First-principles data

Compound & Space group & Theory & Remark & Result \\
\hline
GaAl$_5$N$_3$P$_3$ & P3m1 & PET-OMat-S (machine-learned potential) & - & unit cell volume (Z = 1) 182.8 Å³ \\
MgSe & Pnma & r2SCAN & - & volume of the unit cell 215.2 Å³; number of formula units Z 4 \\
In$_2$SnSb & R3m & PBEsol & - & conventional cell volume (hexagonal axes) 341.5 Å³; number of formula units Z 3 \\
ScInN2 & R-3m & PBE & - & volume of the unit cell (hexagonal axes) 146.6 Å³; number of formula units Z 3 \\
Al$_3$GaPAs$_2$Sb & Cm & PBE & - & volume of the unit cell 390.6 Å³; number of formula units Z 2 \\
ordered Cr$_2$Ga$_{0.5}$In$_{0.5}$C & P-6m2 & PET-OMat-S (machine-learned potential) & - & volume of the unit cell (8 atoms) 95.92 Å³ \\
α-beryllium dichloride & Ibam & PBE0 & - & unit cell volume 350.3 Å³; number of atoms in the cell 12; volume per atom 29.19 Å³ \\
GaLuO3 & Cm & MACE-MPA-0 (machine-learned potential) & - & cell volume (Z = 4) 252.7 Å³ \\
La6MoO12 & R-3 & PET-OMat-S (machine-learned potential) & - & cell volume (hexagonal axes) 922.2 Å³; number of formula units Z 3 \\
MgCuSb$_2$ & P4/nmm & PBEsol & - & conventional cell volume 168.2 Å³; number of formula units Z 2; volume per atom 21.03 Å³ \\
TaSiC$_2$ & P-4m2 & MACE-MPA-0 (machine-learned potential) & - & volume of the unit cell 48.44 Å³; number of formula units Z 1 \\
Ni$_6$Ge$_2$As & P-62m & r2SCAN & - & unit cell volume (9 atoms) 107.7 Å³; volume per atom 11.97 Å³ \\
ScZrSnN & P-6m2 & BEEF-vdW & - & volume of the unit cell 138.5 Å³; number of atoms in the cell 8; volume per atom 17.31 Å³ \\
LuAg$_2$In & I4/mmm & SevenNet-l3i5 (machine-learned potential) & - & volume of the unit cell (8 atoms) 166.7 Å³ \\
Mn5Ir4B24 & P2/m & r2SCAN & - & cell volume (33 atoms) 267.3 Å³; volume per atom 8.100 Å³ \\
CuSiO3 & Pnma & r2SCAN+U & - & unit-cell volume (Z = 8) 467.6 Å³ \\
Li$_3$Al$_2$ & R-3m & r2SCAN & - & cell volume V (hexagonal axes, 15 atoms) 242.4 Å³ \\
Lu4SnC2Sb & P-6m2 & HSEsol & - & unit cell volume 160.4 Å³; number of formula units Z 1 \\
cobalt metaborate (CoB$_2$O$_4$) & Imm2 & r2SCAN & - & unit cell volume 233.8 Å³; number of atoms in the cell 28 \\
SrAu$_5$ & P6/mmm & PET-OMAD-S (machine-learned potential) & - & unit cell volume 123.8 Å³; number of atoms in the cell 6; volume per atom 20.63 Å³ \\
Y2RuPtZn & Imm2 & HSE06 & - & volume of the conventional unit cell (10 atoms) 201.8 Å³ \\
TlPb3SeS3 & Pm-3m & r2SCAN & - & conventional cell volume 215.5 Å³; number of formula units Z 1 \\
CuGaSSe & Cc & RPBE & - & unit cell volume 357.2 Å³; number of formula units Z 4; volume per atom 22.32 Å³ \\
ordered Ga$_{0.5}$Al$_{0.5}$N & P3m1 & PBEsol & - & cell volume V (4 atoms) 43.70 Å³ \\
orthorhombic SrSnO3 & Pnma & PBE & - & unit-cell volume (Z = 4) 274.6 Å³ \\
Ba2(BO3)I & P-421m & PBE & - & cell volume 358.7 Å³; number of atoms in the cell 14 \\
cristobalite-type germanium(IV) oxide & P4$_1$2$_1$2 & PBEsol & doubtful & unit-cell volume (12 atoms) 178.2 Å³ \\
K2AgBi & Cmcm & r2SCAN+rVV10 & - & cell volume V 555.8 Å³; number of formula units Z 4; volume per atom 34.74 Å³ \\
In3Al4P4As3 & R3m & r2SCAN & - & volume of the conventional unit cell (hexagonal axes, Z = 3) 996.4 Å³; volume per atom 23.72 Å³ \\
Sc6IrTe2 & P-62m & r2SCAN & - & unit cell volume (Z = 1) 199.2 Å³ \\
Ba$_2$IrRuIn$_4$ & Amm2 & PET-OMat-S (machine-learned potential) & - & cell volume 437.3 Å³; number of formula units Z 2 \\
ordered Ga$_{0.4}$Al$_{0.6}$N & I4/mmm & HSE06 & - & volume of the unit cell (20 atoms) 173.3 Å³ \\